Computed values

Task: estimate the r2SCAN+U result for Ca₂UMoO₆ (space group R3).
Answer: nearest neighbours (Mo–O) 2.13 Å, nearest neighbours (U–O) 2.15 Å and nearest neighbours (Ca–O) 2.32 Å

Task: estimate the r2SCAN result for Ba4LuSbO8 (space group Cmmm).
Answer: energy above hull 0.0 meV/atom, cohesive energy 5.61 eV/atom, density 6.88 g/cm³ and formation energy with spin-orbit coupling -2.914 eV/atom

Task: estimate the r2SCAN result for Pt₃InSn (space group R3̄m).
Answer: volume 19.3 Å³/atom

Task: estimate the HSE06 + spin-orbit coupling result for electrons in MgGaAlTe3Se (space group P1).
Answer: Seebeck coefficient at 300 K (doping 1e+18 per cm³) -382 μV/K, Seebeck coefficient at 300 K (doping 1e+19 per cm³) -198 μV/K, Seebeck coefficient at 300 K (doping 1e+20 per cm³) -82 μV/K and Seebeck coefficient at 300 K (doping 1e+21 per cm³) -32 μV/K

Task: estimate the r2SCAN result for Sc₆Cu₅ (space group Immm).
Answer: wavelength (dip in reflectance) 460 nm and reflectance (dip in reflectance) 33 %

Q: What does r2SCAN+U give for Cs2NiF6 (space group Fm-3m)?
A: The bulk modulus is 20 GPa.

Task: estimate the r2SCAN+rVV10 result for BiNpBr₆ (space group C2/m).
Answer: electrons per atom (filled shells, Bi 6s) 2.0, band centre from the valence band top (filled shells, Bi 6s) -10.90 eV, electrons per atom (filled shells, Bi 6p) 2.0, electrons per atom (filled shells, Np 6d) 1.7, electrons per atom (filled shells, Np 5f) 4.2 and band centre from the valence band top (filled shells, Np 5f) -0.33 eV

Q: What does r2SCAN give for Ca2MgPd4P3 (space group P-4m2)?
A: The bulk modulus is 106 GPa.

Task: estimate the r2SCAN+rVV10 result for Pm-3m HoHg(110) on I4/m CsAgO(110).
Answer: shortest distance across 2.01 Å and interface dipole 2.44 eV

Q: What does r2SCAN give for Hf₃Rh (space group Cmcm)?
A: The elastic Debye temperature is 204.3 K.

Task: estimate the r2SCAN result for SrPbAc₂O₆ (space group R3).
Answer: electron mass (in the ab plane) 0.59 m_e and electron mass (along c) 0.54 m_e

Task: estimate the r2SCAN result for alpha-tin monosulfide.
Answer: Frohlich mass (hole) 0.50 m_e and Frohlich mass (electron) 0.26 m_e